Simulation summary

## Cu2GaBS4 (I-4), (110) surface
r²SCAN+rVV10 results
surface energy σ: 0.66 J/m^2

## (110) NiO<sub>4</sub>Te surface (Imma), 8.5-Å-thick slab
DFT (PBEsol) results
remark: not the ground state; doubtful: the cell isn't fully relaxed
surface energy σ: 0.31 J/m^2

## (33-1) Ni<sub>5</sub>Si<sub>3</sub> surface (C2/c), NSP calculation
DFT (r2SCAN) results
surface energy σ: 1.90 J/m^2

## (101) ordered Ta<sub>0.1</sub>Nb<sub>0.9</sub> surface (P4/mmm), 9.6-Å-thick slab
DFT (PBEsol) results
surface energy σ: 2.67 J/m^2

## (11-20) AlNiSi surface (P3m1), NSP calculation
DFT (r2SCAN) results
surface energy σ: 1.75 J/m^2

## (102) As<sub>2</sub>MoS surface (P-1)
DFT (r2SCAN) results
surface energy σ: 0.49 J/m^2

## Ti3V2N5 (P63/mmc), (10-13) surface
DFT (PBEsol) results
surface energy σ: 2.18 J/m^2

## pyrite-type MgTe2 (Pa-3), (100) surface
DFT (r2SCAN) results
surface energy σ: 0.28 J/m^2

## (10-10) wurtzite cadmium selenide surface (P6<sub>3</sub>mc), 14.9-Å-thick slab
vdW-DF2 results
remark: doubtful: it includes the strain energy of another functional's geometry
surface energy σ: 0.33 J/m^2

## (001) CaN<sub>5</sub>NbV<sub>2</sub> surface (Cmcm)
DFT (r2SCAN) results
surface energy σ: 1.07 J/m^2

## InAl3P4 (Cm), (010) surface, 5.9 Å film
DFT (PBEsol) results
surface energy σ: 0.87 J/m^2

## (001) MoO<sub>6</sub>TeZn surface (P2<sub>1</sub>2<sub>1</sub>2), terminated by 2 O, with Mo beneath
r²SCAN+rVV10 results
surface energy σ: 0.27 J/m^2

## (11-20) Au<sub>4</sub>In<sub>2</sub>Sb surface (R-3m), 7.2-Å-thick slab
HSE12 results
remark: doubtful: it includes the strain energy of another functional's geometry
surface energy σ: 0.49 J/m^2

## BaFe2Ge2 (I4/mmm), (114) surface
DFT (r2SCAN) results
surface energy σ: 1.13 J/m^2

## (10-10) BrCGd<sub>2</sub> surface (P6<sub>3</sub>/mmc), terminated by Br (out of Gd<sub>2</sub>Br), with 2 Gd (out of Gd<sub>2</sub>Br) and 2 C beneath
DFT (r2SCAN) results
surface energy σ: 1.02 J/m^2

## (11-20) BaIrO<sub>6</sub>Sb surface (P312), 8.0-Å-thick slab
r²SCAN+D3(BJ) results
remark: doubtful: it includes the strain energy of another functional's geometry
surface energy σ: 1.10 J/m^2

## Si17As12 (F-43m), (210) surface
DFT (r2SCAN) results
surface energy σ: 0.65 J/m^2

## (010) Fe<sub>2</sub>Pt<sub>3</sub> surface (Fdd2), 6.5-Å-thick slab
EAM (force field) results
remark: doubtful
surface energy σ: 2.69 J/m^2

## AgTcO<sub>4</sub> (silver pertechnetate) (I4<sub>1</sub>/amd), (301) surface
r²SCAN+rVV10 results
surface energy σ: 0.33 J/m^2

## (111) InOPr<sub>3</sub> surface (Pm-3m), terminated by a half-occupied layer of O, with Pr<sub>3</sub>In beneath
DFT (r2SCAN) results
surface energy σ: 1.11 J/m^2

## (10-11) Ho<sub>3</sub>N<sub>2</sub>Se surface (P6<sub>3</sub>/mmc)
DFT (r2SCAN) results
surface energy σ: 1.39 J/m^2

## (11-20) GeMoO<sub>2</sub> surface (R-3m), 5.6-Å-thick slab
hybrid DFT (HSE06) results
remark: doubtful: it includes the strain energy of another functional's geometry
surface energy σ: 0.77 J/m^2

## Ir2Si3 (P63/mmc), (0001) surface
DFT (r2SCAN) results
surface energy σ: 1.45 J/m^2

## (100) AsSc<sub>3</sub>Te<sub>3</sub> surface (Pm-3m)
r²SCAN+rVV10 results
surface energy σ: 0.54 J/m^2